- Ce₂Rb₃S₆Zr (C2/m): r²SCAN+rVV10 n(S 3p) per atom summed over filled states 4.8, DOS-weighted average of E − EF over occupied S 3p states -3.96 eV
- C₅H₅BO₄ (P2₁/c): r²SCAN+rVV10 valence-band separation Ev1 − Ev2 0.00 eV
- MoO₄W (Cmmm): r²SCAN+U largest local moment 1.74 Bohr magnetons, magnetization 0.66 T, E(lowest non-FM order) − E(FM) 18 meV per magnetic atom
- Ag₂Al₄IrPt (P4mm): PBEsol calculated density 9.866 g/cm³, ⟨dNN⟩ 2.679 angstrom, lattice parameter along the a axis 2.903 angstrom, lattice parameter c 14.20 angstrom, average distance from the Ir site to its 8 nearest neighbors 2.591 angstrom
- TiBiSe2 (P-6m2), (11-20) surface, 5.2 Å film: r²SCAN (remark: doubtful) spin polarization around the Fermi energy 44.01 %
- B₃F₁₂Mg (P6₃/m): HSE06 largest magnitude of the magnetisation integrated over one F-centred atomic sphere 0.14 Bohr magnetons
- C₃F₄ (Pbcn): r²SCAN+rVV10 energy above the convex hull 649 meV/atom, cohesive energy (E_coh) 4.62 eV atom⁻¹, calculated density 2.34 g/cm³
- GeS (P2₁2₁2₁): r²SCAN highest LO frequency of the IR-active modes 333 cm⁻¹
- ZrNb2WP4 (Pmm2): r²SCAN electron-phonon coupling strength λ 0.240, electronic mean free path ℓ at 300 K 6.731 nm
- Ca₂In₈Ni (P4/mmm): r²SCAN unscreened free-carrier plasma energy ħω_p 5.42 eV, minimum unscreened plasma energy over polarizations 4.48 eV, lowest plasmon energy ħω_pl 11.76 eV, −ε1/ε2 at 633 nm 0.93, absorptance averaged over the solar spectrum in the opaque limit 24 %, visible transmittance T_vis at a film thickness of 10 nm 18 %
- InSb (100) [F-43m] on a Te (10-10) [P3₁21] substrate: r²SCAN+rVV10 ideal work of separation 0.460 J m⁻², shortest interfacial contact distance 2.87 angstrom, interface dipole barrier -0.0814 eV
- CaNi4In6 (P-6m2): r²SCAN magnetic moment 0.00 μB per atom